We ran r2SCAN meta-GGA on H2O8Se2Zn (space group P21/c) and found that its Zn-projected ⟨ωph⟩ is 162 cm^-1, its H-projected ⟨ωph⟩ is 1595 cm^-1, its Se-projected ⟨ωph⟩ is 331 cm^-1 and its O-projected ⟨ωph⟩ is 448 cm^-1.

We ran r²SCAN with HSE06 band edges on interstitial Rh in delafossite CuO2Rh (space group R-3m) (growth conditions most conducive to defect formation) and found that its defect formation energy at mid-gap is 3.58 eV.

When InNbO6Ti (space group P-31c) is calculated with r²SCAN shifted to the HSE06 gap, the no(589 nm) is 2.36 and the refractive index nc at 589 nm is 2.18.

We ran r2SCAN meta-GGA on CeOs2Si2 (space group I4/mmm) and found that its bulk modulus B0 is 154 GPa.

When CrF6Li2Mn (space group P1) is calculated with r²SCAN+U, the me* (DOS) is 11 m_e, the effective conduction band density of states (300 K) is 9.1e+20 cm⁻³, the energy separation to the next conduction band of the same spin is 0.55 eV, the ΔE from CBM to opposite-spin CBM is 0.20 eV, the hole eff. mass is 14 m_e and the density-of-states mass md* for holes is 10 m_e.

When C15H13Cl3N3NdO (space group P-1) is calculated with r²SCAN+rVV10, the effective mass of electrons is 6.70 m_e.

When Co2Nb5 (space group I4/mmm) is calculated with WC, the electronic density of states near the Fermi level (within about 0.2 eV) is 1.215 states/eV per atom.

We ran r2SCAN meta-GGA on C3Mn4Sc2Zn3 (space group C2/c) and found that its mean Bader atomic volume of scandium is 10.5 Å^3, its mean Bader atomic volume of manganese is 10.7 Å^3, its mean Bader atomic volume of zinc is 17.1 Å^3 and its mean Bader atomic volume of carbon is 10.9 Å^3.

We ran r2SCAN meta-GGA on Al2Cu4Y (space group I4/mmm) and found that its shear modulus is 59 GPa and its Young's modulus is 153 GPa.

We ran r²SCAN+rVV10 on Fr2LiAlAs2 (space group Ibam) and found that its EFG tensor eigenvalue Vzz for Fr is -5.12 ×10²¹ V/m², its η of the EFG at Fr is 0.87, its EFG tensor eigenvalue Vzz for Li is 0.127 ×10²¹ V/m², its η of the EFG at Li is 0.10, its size of the Li NMR quadrupolar coupling CQ is 0.123 MHz and its maximum lithium nuclear quadrupole resonance (NQR) frequency is 0.062 MHz.

We ran r2SCAN meta-GGA on Y12Pd6Al (space group Im-3) and found that its net spin moment is 0.00 μB per atom.

We ran r2SCAN meta-GGA on AgCrO6Te (space group Cc) and found that its rms displacement u_rms of Te along [100] at T = 298 K is 0.064 angstrom, its rms displacement of Te along the b axis at 298 K is 0.061 angstrom, its Te c-axis RMS displacement at 298 K is 0.076 angstrom, its rms displacement u_rms of O along [100] at T = 298 K is 0.085 angstrom, its rms displacement of O along the b axis at 298 K is 0.084 angstrom and its O c-axis RMS displacement at 298 K is 0.090 angstrom.

We ran r²SCAN+rVV10 on FGeSe (space group C2/m) and found that its effective mass of electrons is 0.83 m_e.

We ran r²SCAN shifted to the HSE06 gap on AuCaF5 (space group P-1) and found that its 589 nm refractive index along an indicatrix axis inclined at 52° to a is 1.42, its n(589 nm) at 41° from c is 1.61 and its 589 nm refractive index along an indicatrix axis inclined at 45° to a is 1.63.

When amorphous Y0.8Al0.2O0.91N0.39 on 4H-SiC is calculated with r2SCAN meta-GGA (remark: a learned potential made the glass), the dielectric film density is 4.68 g/cc and the relative permittivity of the insulating film at optical frequencies is 4.37.

When B2 FeRh (space group Pm-3m) is calculated with r2SCAN meta-GGA, the real part of the dielectric function at 633 nm is 4.8 and the imaginary part of the dielectric function at 633 nm is 27.

We ran r²SCAN+U on Zn3Mn2Si4O14 (space group C2/c) and found that its ΔEf is -2.45 eV/atom.

We ran r2SCAN meta-GGA on Mg4NiPd2 (space group R-3m) and found that its R(450 nm) is 62 %, its R(550 nm) is 67 %, its R(633 nm) is 66 % and its R(650 nm) is 67 %.

When GeRb2Se4Zn (space group I-42m) (under biaxial strain of -2% in the (100) plane) is calculated with DFT (PBEsol), the static dielectric constant κ is 8.9.

We ran r2SCAN meta-GGA on As4Ca3Si (space group Pnma) and found that its me* (DOS) is 1.8 m_e, its effective conduction band density of states (300 K) is 6e+19 cm⁻³, its energy separation between the two lowest conduction bands is 0.05 eV, its hole eff. mass is 0.48 m_e, its density-of-states mass md* for holes is 1.3 m_e and its effective density of states at the valence band edge at 300 K is 3.8e+19 cm⁻³.

We ran HSE06 hybrid DFT on Co5KSe8 (space group C2/m) and found that its calculated minimum direct band gap is 0.96 eV, its calculated band gap in the presence of spin-orbit coupling is 0.46 eV and its calculated Eg^dir (with SOC) is 0.89 eV.

We ran rVV10 on CuH (space group P63mc) and found that its bulk modulus B0 is 104 GPa. As measured, it has a bulk modulus of 72.5 GPa (298 K, DAC XRD compression).

When RbNaCdTe2 (space group I-4m2) is calculated with DFT (PBEsol), the hole conductivity effective mass (directional harmonic mean) is 0.301 m_e, the G_Hill is 8.41 GPa, the Young's modulus (Voigt–Reuss–Hill average) is 21.93 GPa, the stiffness matrix element C11 is 38.86 GPa and the stiffness matrix element C12 is 10.11 GPa.

When K4U3TiO12 (space group I4/mmm) is calculated with r²SCAN+U, the electron occupation of the 3p subshell per potassium atom is 6.0, the VBM-referenced center of mass of the occupied K 3p partial DOS is -12.59 eV, the electron occupation of the 6d subshell per uranium atom is 1.6, the VBM-referenced center of mass of the occupied U 6d partial DOS is -4.05 eV, the electron occupation of the 5f subshell per uranium atom is 2.5 and the VBM-referenced center of mass of the occupied U 5f partial DOS is -2.08 eV.

We ran r²SCAN+rVV10 on Br2FY (space group Immm) and found that its energy above the hull (EAH) is 51 meV per atom, its cohesive energy (E_coh) is 4.94 eV/atom and its D_calc is 3.94 g/cc.

We ran r2SCAN meta-GGA on Ca3O7Zr2 (space group Cmc21) and found that its atomic volume is 13.5 Å^3/atom.

We ran r²SCAN+rVV10 on C15H17ClN2O (space group P-1) and found that its energy above the hull (EAH) is 143 meV per atom, its cohesive energy (E_coh) is 4.87 eV/atom and its D_calc is 1.42 g/cc.

We ran r²SCAN+U on CaMo2O4 (space group Cmcm) and found that its energy above the hull (EAH) is 31 meV per atom and its D_calc is 5.85 g/cc.

We ran r2SCAN meta-GGA on Au2Mn (space group Pnma) and found that its mean Bader atomic volume of manganese is 11.3 Å^3 and its mean Bader atomic volume of gold is 19.6 Å^3.

We ran r²SCAN+rVV10 on Ba2Bi6Pd (space group P-3m1) and found that its atomic volume is 31.8 Å^3/atom.

When interstitial W in tungstenite (S2W) (space group P63/mmc) is calculated with r²SCAN+rVV10 with HSE06 band edges, the zero-phonon line (ZPL) for electron capture at q = +2 is 0.93 eV, the E_rel (e⁻ capture at q = +2) is 0.07 eV, the Eem (radiative e⁻ capture, initial charge +2) is 0.85 eV and the luminescence band width at 300 K for capture of an electron by the defect with charge +2 is 0.14 eV.

We ran r2SCAN meta-GGA on Hf13Mg6N19 (space group R-3) and found that its net spin moment is 0.00 μB per atom.